Na$_{2}$Zn$_{2}$O$_{3}$ [P4$_{3}$2$_{1}$2] by r2SCAN → formation energy -1.58 eV/atom
In5GaN2Bi4 [C2] by rVV10 (remark: doubtful: it includes the strain energy of another functional's geometry) → formation energy 0.16 eV/atom
Mg$_{2}$Ti$_{2}$Zr [I4/mmm] by PET-OMAD-S (machine-learned potential) (remark: doubtful: it relaxed to a cell whose proportions differ from the given one's by over 8%) → formation energy 0.10 eV/atom
MgInAlTe4 [I-4] by PBEsol → formation energy -0.48 eV/atom
monoclinic Cs2CeAg2S4 [C2/m, #12] by r2SCAN+rVV10 → formation energy -1.33 eV/atom
KZnFeF$_{6}$ [Imma] by r2SCAN+U → formation energy -2.73 eV/atom
In$_{3}$Al$_{8}$BP$_{12}$ [P1] by r2SCAN → formation energy -0.56 eV/atom
w-BAs by HSEsol → formation energy -0.12 eV/atom
TiAuAl$_{2}$ [P4/mmm] by r2SCAN+rVV10 (remark: doubtful: it includes the strain energy of another functional's geometry) → formation energy -0.55 eV/atom
VAsO$_{4}$F [P2/c] by r2SCAN+U+rVV10 → formation energy -1.92 eV/atom
HfCu [P4/nmm] by PBEsol → formation energy -0.16 eV/atom
Ba$_{3}$SiI$_{2}$ [Fddd] by r2SCAN+rVV10 → formation energy -1.34 eV/atom
TiFeCoGa [F-43m] by RPA@r2SCAN → formation energy -0.45 eV/atom
Y6Zn2AlIn3 [I4mm] by PBEsol → formation energy -0.48 eV/atom
CuTeSe [P2$_{1}$3] by r2SCAN → formation energy -0.07 eV/atom
La$_{2}$SbSe [P4/mmm] by LDA → formation energy -1.65 eV/atom
CsBiCdI6 [P312] by r2SCAN+rVV10 → formation energy -0.83 eV/atom
NiHf$_{2}$O$_{6}$ [P2/c] by r2SCAN+U → formation energy -2.72 eV/atom
Sr$_{2}$Ir$_{2}$Al [C2/c] by r2SCAN → formation energy -0.54 eV/atom
In$_{3}$Se$_{2}$S$_{2}$ [C2/m] by r2SCAN+rVV10 → formation energy -0.61 eV/atom
Y4CoAg3 [P4/mmm] by r2SCAN → formation energy -0.27 eV/atom
Sc$_{6}$Cu$_{2}$Sn [Immm] by r2SCAN → formation energy -0.31 eV/atom
Mg$_{3}$Lu$_{4}$Al [P4/mmm] by HSE06 → formation energy -0.18 eV/atom
SrCa$_{2}$Zn [Cmcm] by r2SCAN → formation energy -0.11 eV/atom
SrCO3 [Imm2] by MACE-MPA-0 (machine-learned potential) → formation energy -2.43 eV/atom; vs experiment: SrCO3 (Pnma): formation enthalpy -1218.4 kJ/mol (298 K)
fergusonite LuNbO$_{4}$ by r2SCAN → formation energy -3.43 eV/atom
Cu2Sb-type Mn$_{2}$Sb by SCAN → formation energy -0.10 eV/atom; vs experiment: formation enthalpy -7.8 kcal/mol (298 K)
Y$_{2}$PdSi$_{3}$ [Imm2] by r2SCAN → formation energy -0.91 eV/atom
Ag$_{2}$InGaSeTe$_{3}$ [P1], P1 order with 50% unlike pairs by r2SCAN → formation energy -0.36 eV/atom
Ba$_{4}$Zr$_{3}$TiO$_{12}$ [Im-3m] by r2SCAN+rVV10 → formation energy -3.61 eV/atom
CaCuAl$_{4}$ [Cmcm] by r2SCAN → formation energy -0.28 eV/atom
Mg$_{15}$In$_{4}$Ga [P4/mmm] by r2SCAN → formation energy -0.10 eV/atom